Crystal, Space group, Functional, Result
monoclinic CoCr2Se3S, Cm, r²SCAN and HSE06, position of the strongest infrared absorption band 306 cm-1; intensity of the strongest infrared line 284 km/mol; total IR intensity 1538 km/mol; highest polar LO phonon frequency 346 cm-1
orthorhombic Ca3Pd, Pnma, r2SCAN, bulk modulus 28 GPa
orthorhombic Ru2Si, Pnma, r2SCAN, volume 13.0 Å³/atom
orthorhombic LiCdPaS4, Imma, r²SCAN shifted to the HSE06 gap, computed offset of the absorption onset above the band gap 0.30 eV; photon energy hν at the 10 per micron onset of direct absorption 2.87 eV; absorption coefficient at 589 nm from direct transitions 0.00 per μm; ideal PCE at 0.5 μm absorber thickness (direct transitions only) 7.9 %
orthorhombic BaYCuTe3 (010), Cmcm, r²SCAN+rVV10, surface energy σ 0.61 J m⁻²
NiIr2Zn4, I4/mmm, r2SCAN, colour parameter L* 81; color coordinate a* 2; yellowness (b*) 1; C* (CIELAB color) 3
rhombohedral GaF3·3H2O, R3m, r²SCAN+rVV10, density-of-states mass of conduction electrons 0.52 m_e; effective DOS Nc (T = 300 K) 9.5e+18 cm^-3; energy separation to the next conduction band 4.58 eV; valence-band hole effective mass 6.0 m_e; valence band DOS mass 17 m_e; effective density of states in the valence band at room temperature 1.7e+21 cm^-3
tetragonal VMo7, P4/mmm, r2SCAN, elastic modulus c11 416 GPa; elastic modulus c12 221 GPa; elastic modulus c13 155 GPa; elastic modulus c33 481 GPa; elastic modulus c44 97.7 GPa; elastic modulus c66 162 GPa